DFT results

r²SCAN gives La2Pd5Sn2 (space group P4/mmm, no. 123) a Fermi-level density of states g(E_F) in the presence of SOC of 0.47 per eV per atom.